Within r²SCAN+rVV10, a-La2O3-ZrO2 (49.3 mol% La2O3, balance ZrO2) (remark: a learned potential made the glass) is found to have a phonon entropy Sph (T = 300 K) of 2.89 k_B per atom and a ZPE of 54.9 meV atom⁻¹. Y7Co3 (space group P2_1) was studied in r²SCAN, where its energy above the convex hull equals 72 meV atom⁻¹, its crystal binding energy relative to isolated atoms equals 4.30 eV/atom, its D(EF) equals 0.72 per eV per atom, its γ_band equals 17.0 mJ/(mol K²) and its density equals 5.25 g/cm3. Within r²SCAN, calcite-type aluminum orthoborate (AlBO3) is found to have a vibrational contribution to the entropy at 50 K of 0.5 J/(mol K), a vibrational contribution to the entropy at 100 K of 4.0 J/(mol K), a vibrational contribution to the entropy at 200 K of 22.5 J/(mol K), a vibrational contribution to the entropy at 298 K of 45.5 J/(mol K), a vibrational contribution to the entropy at 600 K of 106.0 J/(mol K) and a vibrational contribution to the entropy at 1000 K of 162.0 J/(mol K). Within r²SCAN, CuCdVO4 (space group Cmcm) is found to have a vibrational contribution to the entropy at 50 K of 21.0 J/(mol K), a vibrational contribution to the entropy at 100 K of 58.1 J/(mol K), a vibrational contribution to the entropy at 200 K of 123.9 J/(mol K), a vibrational contribution to the entropy at 298 K of 174.3 J/(mol K), a vibrational contribution to the entropy at 600 K of 280.7 J/(mol K) and a vibrational contribution to the entropy at 1000 K of 365.4 J/(mol K). BaPd5Ge2 (space group Immm) was studied in r²SCAN, where its energy above the convex hull equals 21 meV atom⁻¹, its crystal binding energy relative to isolated atoms equals 4.39 eV/atom, its D(EF) equals 0.47 per eV per atom, its γ_band equals 8.88 mJ/(mol K²) and its density equals 9.07 g/cm3. CoPt3Ni3 (space group R3m) was studied in PBEsol+DMFT, where its Sommerfeld coefficient γ equals 88.76 mJ/(mol K²). a-Al0.63Sc0.23Si0.14OxNy (N/(N+O) = 0.5) was studied in r²SCAN+rVV10 (remark: a learned potential made the glass), where its phonon entropy Sph (T = 300 K) equals 1.59 k_B per atom and its ZPE equals 90.4 meV atom⁻¹. Within r²SCAN, V2Ir2Pd (space group P4/mbm) is found to have an energy above the convex hull of 100 meV atom⁻¹, a crystal binding energy relative to isolated atoms of 5.95 eV/atom, a D(EF) of 0.76 per eV per atom, a γ_band of 9.00 mJ/(mol K²), a density of 13.59 g/cm3 and a formation energy per atom including spin-orbit coupling of -0.412 eV/atom. Within r²SCAN+rVV10, Sr2AuAs (space group Fm-3m) is found to have a vibrational contribution to the entropy at 50 K of 37.6 J/(mol K), a vibrational contribution to the entropy at 100 K of 87.6 J/(mol K), a vibrational contribution to the entropy at 200 K of 150.8 J/(mol K), a vibrational contribution to the entropy at 298 K of 189.6 J/(mol K), a vibrational contribution to the entropy at 600 K of 258.8 J/(mol K) and a vibrational contribution to the entropy at 1000 K of 309.6 J/(mol K). Within r²SCAN, PtAgAuZn (space group P4mm) is found to have an energy above the convex hull of 81 meV atom⁻¹, a crystal binding energy relative to isolated atoms of 3.64 eV/atom, a D(EF) of 0.25 per eV per atom, a γ_band of 2.40 mJ/(mol K²), a density of 14.85 g/cm3 and a formation energy per atom including spin-orbit coupling of -0.260 eV/atom. Within r²SCAN, K2Al2Sb2O7 (space group P-3m1) is found to have a constant-volume heat capacity (Cv, 50 K) of 68 J/(mol K), a constant-volume heat capacity (Cv, 100 K) of 131 J/(mol K), a constant-volume heat capacity (Cv, 200 K) of 203 J/(mol K), a constant-volume heat capacity (Cv, 298 K) of 246 J/(mol K), a constant-volume heat capacity (Cv, 600 K) of 298 J/(mol K) and a constant-volume heat capacity (Cv, 1000 K) of 313 J/(mol K). La4P2SeBr (space group P2/m) was studied in r²SCAN+rVV10, where its energy above the convex hull equals 0.0 meV atom⁻¹, its crystal binding energy relative to isolated atoms equals 5.51 eV/atom, its D(EF) equals 0.43 per eV per atom, its γ_band equals 8.08 mJ/(mol K²) and its density equals 5.74 g/cm3.